DFT (PBEsol) run on Bi4Se3O4 (Amm2) finished: volume of the conventional unit cell (Z = 2) = 426.7 Å³
r2SCAN+rVV10 run on Hf9Os7Hg2Sb2 (P4mm) finished: volume of the conventional unit cell (Z = 1) = 380.8 Å³, volume per atom = 19.04 Å³
DFT (PBEsol) run on Cu2In5 (C2/m) finished: volume of the conventional unit cell (Z = 2) = 293.9 Å³
r2SCAN meta-GGA run on LiTlO2 (I41/amd) finished: volume of the conventional unit cell (16 atoms) = 191.2 Å³
r2SCAN meta-GGA run on Au3Cu5 (Cmmm) finished: volume of the conventional unit cell (16 atoms) = 221.2 Å³
r2SCAN+rVV10 run on ScAl7N8 (Cm) finished: volume of the conventional unit cell = 346.6 Å³, number of formula units Z = 2, volume per atom = 10.83 Å³
PBE+U run on SrCr4O8 (R-3m) finished: volume of the conventional unit cell (hexagonal axes) = 542.5 Å³, number of atoms in the cell = 39
MACE-MPA-0 (machine-learned potential) run on EuCdSn (P63mc) finished: volume of the conventional unit cell = 168.4 Å³, number of atoms in the cell = 6
HSE06 hybrid DFT run on CuAg3Zn2Si2S8 (P1) finished: volume of the conventional unit cell (16 atoms) = 325.5 Å³
r2SCANh run on Li3CuO3 (P42/mnm) finished: volume of the conventional unit cell (28 atoms) = 264.9 Å³
DFT (PBE) run on ScSnInC2 (P-4m2) finished: volume of the conventional unit cell = 104.5 Å³, number of formula units Z = 1, volume per atom = 20.91 Å³
MACE-MPA-0 (machine-learned potential) run on V2Cr2C3 (C2/m) finished: volume of the conventional unit cell = 132.6 Å³, number of formula units Z = 2, volume per atom = 9.471 Å³
DFT (PBE) run on Pb2SnTiO6 (Amm2) finished: volume of the conventional unit cell = 276.2 Å³, number of formula units Z = 2
DFT (PBEsol) run on ScCrInC (P-6m2) finished: volume of the conventional unit cell (8 atoms) = 117.8 Å³
DFT (PBE) run on Pt (Fm-3m) finished: volume of the conventional unit cell = 62.67 Å³, number of atoms in the cell = 4
MACE-MPA-0 (machine-learned potential) run on In3AlN3P (P3m1) finished: volume of the conventional unit cell (8 atoms) = 133.2 Å³